{"formula": "MgMnPt4Al2", "sg": "R-3m", "xc": "r²SCAN", "site moments (Mn) [μB]": 4.01}
{"formula": "Rb2PuO3", "sg": "C2/m", "xc": "r²SCAN", "site moments (Pu) [μB]": 3.63}
{"formula": "Hf3TaFe8", "sg": "R3m", "xc": "r²SCAN", "site moments (Ta) [μB]": -0.71}
{"formula": "LiSr2CoN2", "sg": "P42/mnm", "xc": "r²SCAN", "site moments (Co) [μB]": 1.58, "site moments (N) [μB]": 0.14}
{"formula": "VCoAs", "sg": "F-43m", "xc": "r²SCAN", "site moments (V) [μB]": 1.28, "site moments (Co) [μB]": -0.45, "site moments (As) [μB]": -0.04}
{"formula": "LiCrUSe4", "sg": "Imma", "xc": "r²SCAN", "site moments (Cr) [μB]": 2.99, "site moments (U) [μB]": 2.04}
{"formula": "CuMn3(PO4)4", "sg": "Pm", "xc": "r2SCAN+U", "site moments (Cu) [μB]": -0.90}
{"formula": "Rb3Cu2F6", "sg": "I4/mmm", "xc": "r2SCAN+U", "site moments (Cu) [μB]": 0.42}
{"formula": "AgCu2PuCl8", "sg": "P-1", "xc": "r2SCAN+U+rVV10", "site moments (Ag) [μB]": 0.08, "site moments (Cu) [μB]": 0.29}
{"formula": "ScZrTi", "sg": "P-3m1", "xc": "r²SCAN", "site moments (Sc) [μB]": 0.39, "site moments (Zr) [μB]": 0.05}
{"formula": "LaCm2N3", "sg": "C2/m", "xc": "r²SCAN", "site moments (La) [μB]": 0.06}
{"formula": "RbMnSe2", "sg": "I-4m2", "xc": "r2SCAN+rVV10", "site moments (Mn) [μB]": 3.91, "site moments (Se) [μB]": -0.12}
{"formula": "YSc2Ni", "sg": "Pnma", "xc": "r²SCAN", "site moments (Y) [μB]": 0.07, "site moments (Sc) [μB]": 0.10, "site moments (Ni) [μB]": 0.09}
{"formula": "Na2Cr3Te2Se4", "sg": "C2/m", "xc": "r²SCAN", "site moments (Te) [μB]": -0.19, "site moments (Se) [μB]": -0.15}
{"formula": "MnSc7Cl12", "sg": "R-3", "xc": "r²SCAN", "site moments (Mn) [μB]": -0.42}
{"formula": "Ba2MnScO6", "sg": "Fm-3m", "xc": "r2SCAN+U", "site moments (Mn) [μB]": 2.54, "site moments (O) [μB]": 0.17}